Formula  Space group  Method  Result
Ca3RhC4  No. 12  DFT-r2SCAN  E_above_hull 24 meV per atom; atomisation energy per atom 5.56 eV atom⁻¹; density of states at the Fermi energy 0.20 per eV per atom; unrenormalized Sommerfeld coefficient γ0 3.68 mJ/(mol K²); ρ_calc 3.51 g/cm³
Ti2Fe5AlB2  No. 127  DFT-r2SCAN  E_above_hull 153 meV per atom; atomisation energy per atom 5.19 eV atom⁻¹; density of states at the Fermi energy 0.60 per eV per atom; unrenormalized Sommerfeld coefficient γ0 14.2 mJ/(mol K²); ρ_calc 6.54 g/cm³
CeAu4Si2  No. 65  DFT-r2SCAN  E_above_hull 0.0 meV per atom; atomisation energy per atom 4.36 eV atom⁻¹; density of states at the Fermi energy 0.34 per eV per atom; unrenormalized Sommerfeld coefficient γ0 5.67 mJ/(mol K²); ρ_calc 12.41 g/cm³; E_form (SOC) -0.516 eV atom⁻¹
Ti4NbNi  No. 123  DFT-r2SCAN  E_above_hull 63 meV per atom; atomisation energy per atom 5.05 eV atom⁻¹; density of states at the Fermi energy 1.09 per eV per atom; unrenormalized Sommerfeld coefficient γ0 15.36 mJ/(mol K²); ρ_calc 5.91 g/cm³
TlCu2OsCl8  No. 2  r2SCAN+U+rVV10  E_above_hull 40 meV per atom; density of states at the Fermi energy 0.18 per eV per atom; unrenormalized Sommerfeld coefficient γ0 5.0 mJ/(mol K²); ρ_calc 4.61 g/cm³; E_form (SOC) -0.735 eV atom⁻¹
Y3CTe2  No. 15  r2SCAN+rVV10  E_above_hull 64 meV per atom; atomisation energy per atom 5.50 eV atom⁻¹; density of states at the Fermi energy 0.38 per eV per atom; unrenormalized Sommerfeld coefficient γ0 5.28 mJ/(mol K²); ρ_calc 5.95 g/cm³; E_form (SOC) -1.208 eV atom⁻¹
Ba6AuIn2N  No. 14  DFT-r2SCAN  E_above_hull 33 meV per atom; atomisation energy per atom 3.08 eV atom⁻¹; density of states at the Fermi energy 0.42 per eV per atom; unrenormalized Sommerfeld coefficient γ0 9.9 mJ/(mol K²); ρ_calc 5.25 g/cm³; E_form (SOC) -0.554 eV atom⁻¹
Zr2Rh6C  No. 225  DFT-r2SCAN  E_above_hull 0.0 meV per atom; atomisation energy per atom 6.46 eV atom⁻¹; density of states at the Fermi energy 0.72 per eV per atom; unrenormalized Sommerfeld coefficient γ0 15.30 mJ/(mol K²); ρ_calc 10.54 g/cm³